DFT results

With r2SCAN+D3(BJ), we obtain for SrSb2O4 (No. 166) a cell volume V (hexagonal axes, Z = 3) of 379.0 Å³.

Calculations on V5Cu (No. 65) with optB88-vdW yield a cell volume V of 158.6 Å³, a number of formula units Z of 2 and a volume per atom of 13.21 Å³.

With r2SCAN, we obtain for NaTaWN4 (No. 82) a cell volume V of 249.2 Å³ and a number of formula units Z of 2.

With r2SCAN, we obtain for LaAg5Cl8 (No. 82) a cell volume V of 639.2 Å³ and a number of atoms in the cell of 28.

Calculations on Cu2WTe4 (I-42m) with r2SCAN+rVV10 yield a cell volume V of 389.3 Å³ and a number of formula units Z of 2.

With r2SCAN+U, we obtain for MnP3O9 (No. 9) a cell volume V of 1908 Å³, a number of formula units Z of 12 and a volume per atom of 12.23 Å³.

Calculations on Bi2Pb2O7 (No. 227) with TM yield a cell volume V of 1308 Å³ and a number of formula units Z of 8.

With rev-vdW-DF2, we obtain for LiGaS2 (No. 122) a cell volume V of 323.8 Å³ and a number of atoms in the cell of 16.